Computed values

orthorhombic Ca₂InPN₄ in Pmn2₁; hybrid DFT (HSE06); effective mass of electrons 0.29 mₑ
triclinic C₈H₁₂Cl₂N₂O₂ in P-1; r2SCAN+rVV10; effective mass of electrons 6.00 mₑ
tetragonal AgPdRhF₆ in P4₂nm; DFT (r2SCAN); effective mass of electrons 6.30 mₑ
rhombohedral ZnAl₂Se₄ in R-3m; DFT (LDA); effective mass of electrons 0.14 mₑ
monoclinic PbH₃BCl₅NSi in P2₁/m; HSE06+D3(BJ); effective mass of electrons 0.86 mₑ
triclinic C₁₇H₁₂F₄O in P-1; r2SCAN+rVV10; effective mass of electrons 13.00 mₑ
monoclinic Cs₃HS₂O₈ in C2/m; DFT (r2SCAN); effective mass of electrons 0.49 mₑ
ScAl2N3 in Imm2; TASK; effective mass of electrons 0.55 mₑ
triclinic Ba₄Cu₄TeSSe₄ in P-1; DFT (PBEsol) (remark: doubtful: it relaxed to a cell whose proportions differ from the given one's by over 8%); effective mass of electrons 0.22 mₑ
trigonal LaSiNbO₆ in P-31c; DFT (PBEsol); effective mass of electrons 1.35 mₑ
trigonal Hg₃HfSe₂F₆ in P-3m1; DFT (r2SCAN); effective mass of electrons 0.69 mₑ
monoclinic Sr₅CaS₆ in C2/m; r2SCAN+rVV10; effective mass of electrons 0.42 mₑ
monoclinic C₅H₁₂AlN in P2₁/c; r2SCAN+rVV10; effective mass of electrons 2.10 mₑ
monoclinic Mg₂FeWO₆ in P2₁/c; r2SCAN+U; effective mass of electrons 2.70 mₑ
Ni3Si2O5(OH)4 in P31m; r2SCAN+U+rVV10; effective mass of electrons 0.48 mₑ
quadruple perovskite CaCu3Mn4O12 in Im-3; hybrid DFT (HSE06); effective mass of electrons 0.77 mₑ
MgCdGe2O4 in Pmm2; rev-vdW-DF2; effective mass of electrons 0.42 mₑ
Na2RaSnSe4 in I-42m; PBEsol+SOC; effective mass of electrons 0.21 mₑ
trigonal TlPbMn₂Cl₈ in P-3; r2SCAN+U+rVV10; effective mass of electrons 0.46 mₑ
LiGeCl3 in R3m; r2SCAN+rVV10; effective mass of electrons 1.00 mₑ
monoclinic NaLiH₂S₂ in C2; hybrid DFT (HSE06); effective mass of electrons 0.45 mₑ
tetragonal Sr₂ScTaO₆ in I4/m; DFT (PBEsol); effective mass of electrons 0.71 mₑ
trigonal Na₂ThSb₂ in P-3m1, +1.5% shear deformation between [1-100] and [11-20]; r2SCAN+SOC (remark: doubtful); effective mass of electrons 0.67 mₑ
triclinic C₁₆H₂₂Br₆F₂N₂Sn in P-1; rVV10; effective mass of electrons 2.24 mₑ
rhombohedral Ba₃YScS₆ in R-3c; r2SCAN+rVV10; effective mass of electrons 1.10 mₑ
tetragonal Fr₂SeCl₄ in I4/mmm; r2SCAN+rVV10; effective mass of electrons 1.10 mₑ
monoclinic LiPuBr₃ in P2₁/m; r2SCAN+rVV10; effective mass of electrons 16.00 mₑ
Li2SrPH in Cmcm; DFT (r2SCAN); effective mass of electrons 0.88 mₑ
CsK2Ac3Te6 in C2/m; hybrid DFT (HSE06) (remark: doubtful); effective mass of electrons 0.48 mₑ
monoclinic Sr₂SnSe₄ in P2₁/c; r2SCAN+rVV10; effective mass of electrons 0.33 mₑ
monoclinic CsSrCdBr₅ in C2/c; r2SCAN+rVV10; effective mass of electrons 0.46 mₑ
cubic Hf₃Ni₃Sb₄ in I-43d; DFT (r2SCAN); effective mass of electrons 0.45 mₑ